Simulation summary

Within r2SCAN, Ti5Ru4Cu4 [I4/mmm] is found to have a current spin polarization P (majority minus minority) of 0.0 %, a min. plasma freq. over all directions of 1.02 eV, a free-carrier plasma frequency along the direction where it is highest of 3.71 eV, a ρ × λ of 21.0 10⁻¹⁶ Ω m², a ρ × λ (best axis) of 14.7 10⁻¹⁶ Ω m² and a product of bulk resistivity and mean free path along the least favourable axis of 155.6 10⁻¹⁶ Ω m².
Zr3NiN [Cmcm] was studied in r2SCAN+rVV10, where its current spin polarization P (majority minus minority) equals 0.0 %, its √⟨v_F²⟩ equals 3.87 10⁵ m/s, its min. plasma freq. over all directions equals 2.79 eV, its ρ × λ equals 17.6 10⁻¹⁶ Ω m², its ρ × λ (best axis) equals 14.7 10⁻¹⁶ Ω m² and its product of bulk resistivity and mean free path along the least favourable axis equals 25.6 10⁻¹⁶ Ω m².
Within r2SCAN+rVV10, Li2SrNi2N2 [Cmmm] is found to have a current spin polarization P (majority minus minority) of 0.0 %, a √⟨v_F²⟩ of 5.63 10⁵ m/s, a min. plasma freq. over all directions of 1.44 eV, a ρ × λ of 12.5 10⁻¹⁶ Ω m², a ρ × λ (best axis) of 4.5 10⁻¹⁶ Ω m² and a product of bulk resistivity and mean free path along the least favourable axis of 140.4 10⁻¹⁶ Ω m².
La2ThB6C3 [R-3m] was studied in r2SCAN+rVV10, where its current spin polarization P (majority minus minority) equals 0.0 %, its √⟨v_F²⟩ equals 5.71 10⁵ m/s, its min. plasma freq. over all directions equals 3.21 eV, its ρ × λ equals 18.0 10⁻¹⁶ Ω m², its ρ × λ (best axis) equals 15.5 10⁻¹⁶ Ω m² and its product of bulk resistivity and mean free path along the least favourable axis equals 26.8 10⁻¹⁶ Ω m².
Na2LaPdBi4 [P4/nmm] was studied in r2SCAN+rVV10, where its current spin polarization P (majority minus minority) equals 0.0 %, its √⟨v_F²⟩ equals 7.73 10⁵ m/s, its min. plasma freq. over all directions equals 1.61 eV, its ρ × λ equals 19.1 10⁻¹⁶ Ω m², its ρ × λ (best axis) equals 13.5 10⁻¹⁶ Ω m² and its product of bulk resistivity and mean free path along the least favourable axis equals 116.5 10⁻¹⁶ Ω m².
ScMo6S8 [R-3] was studied in r2SCAN+rVV10, where its current spin polarization P (majority minus minority) equals 0.0 %, its √⟨v_F²⟩ equals 2.40 10⁵ m/s, its min. plasma freq. over all directions equals 1.10 eV, its ρ × λ equals 45.3 10⁻¹⁶ Ω m², its ρ × λ (best axis) equals 21.6 10⁻¹⁶ Ω m² and its product of bulk resistivity and mean free path along the least favourable axis equals 100.4 10⁻¹⁶ Ω m².
La4H9 [I4/mmm] was studied in r2SCAN+rVV10, where its current spin polarization P (majority minus minority) equals 0.0 %, its √⟨v_F²⟩ equals 4.21 10⁵ m/s, its min. plasma freq. over all directions equals 1.78 eV, its ρ × λ equals 28.6 10⁻¹⁶ Ω m², its ρ × λ (best axis) equals 22.2 10⁻¹⁶ Ω m² and its product of bulk resistivity and mean free path along the least favourable axis equals 67.3 10⁻¹⁶ Ω m².
Within r2SCAN+rVV10, AgTe2 [P-3m1] is found to have a current spin polarization P (majority minus minority) of 0.0 %, a √⟨v_F²⟩ of 10.37 10⁵ m/s, a min. plasma freq. over all directions of 6.48 eV, a ρ × λ of 11.3 10⁻¹⁶ Ω m², a ρ × λ (best axis) of 9.5 10⁻¹⁶ Ω m² and a product of bulk resistivity and mean free path along the least favourable axis of 12.5 10⁻¹⁶ Ω m².
Within r2SCAN+rVV10, LaRh3B2 [P6/mmm] is found to have a current spin polarization P (majority minus minority) of 0.0 %, a √⟨v_F²⟩ of 5.14 10⁵ m/s, a min. plasma freq. over all directions of 3.41 eV, a ρ × λ of 10.8 10⁻¹⁶ Ω m², a ρ × λ (best axis) of 5.4 10⁻¹⁶ Ω m² and a product of bulk resistivity and mean free path along the least favourable axis of 21.2 10⁻¹⁶ Ω m².
BaPaP2 [R-3m] was studied in r2SCAN, where its current spin polarization P (majority minus minority) equals 0.0 %, its min. plasma freq. over all directions equals 1.58 eV, its free-carrier plasma frequency along the direction where it is highest equals 1.74 eV, its ρ × λ equals 41.0 10⁻¹⁶ Ω m², its ρ × λ (best axis) equals 37.5 10⁻¹⁶ Ω m² and its product of bulk resistivity and mean free path along the least favourable axis equals 50.5 10⁻¹⁶ Ω m².
Within r2SCAN, MnNiAs2 [P-3m1] is found to have a current spin polarization P (majority minus minority) of 0.0 %, a min. plasma freq. over all directions of 4.32 eV, a free-carrier plasma frequency along the direction where it is highest of 4.73 eV, a ρ × λ of 12.6 10⁻¹⁶ Ω m², a ρ × λ (best axis) of 12.1 10⁻¹⁶ Ω m² and a product of bulk resistivity and mean free path along the least favourable axis of 13.5 10⁻¹⁶ Ω m².
Ir6Sn5B2 [P-62m] was studied in r2SCAN+rVV10, where its current spin polarization P (majority minus minority) equals 0.0 %, its √⟨v_F²⟩ equals 5.76 10⁵ m/s, its min. plasma freq. over all directions equals 2.89 eV, its ρ × λ equals 29.5 10⁻¹⁶ Ω m², its ρ × λ (best axis) equals 20.8 10⁻¹⁶ Ω m² and its product of bulk resistivity and mean free path along the least favourable axis equals 37.2 10⁻¹⁶ Ω m².
YRuSi [Pnma] was studied in PBEsol, where its current spin polarization P (majority minus minority) equals 0.0 %.
Within r2SCAN, BaPdBi2 [Cmcm] is found to have a current spin polarization P (majority minus minority) of 0.0 %, a min. plasma freq. over all directions of 2.14 eV, a free-carrier plasma frequency along the direction where it is highest of 4.20 eV, a ρ × λ of 30.4 10⁻¹⁶ Ω m², a ρ × λ (best axis) of 19.5 10⁻¹⁶ Ω m² and a product of bulk resistivity and mean free path along the least favourable axis of 69.1 10⁻¹⁶ Ω m².
La2Os2I [P63/mmc] was studied in r2SCAN+rVV10, where its current spin polarization P (majority minus minority) equals -5 %, its √⟨v_F²⟩ equals 2.07 10⁵ m/s, its min. plasma freq. over all directions equals 1.32 eV, its ρ × λ equals 22.9 10⁻¹⁶ Ω m², its ρ × λ (best axis) equals 18.1 10⁻¹⁶ Ω m² and its product of bulk resistivity and mean free path along the least favourable axis equals 48.9 10⁻¹⁶ Ω m².
Within r2SCAN, FePd2H2 [I4/mmm] is found to have a current spin polarization P (majority minus minority) of 0.0 %, a min. plasma freq. over all directions of 2.55 eV, a free-carrier plasma frequency along the direction where it is highest of 4.70 eV, a ρ × λ of 14.1 10⁻¹⁶ Ω m², a ρ × λ (best axis) of 10.8 10⁻¹⁶ Ω m² and a product of bulk resistivity and mean free path along the least favourable axis of 36.1 10⁻¹⁶ Ω m².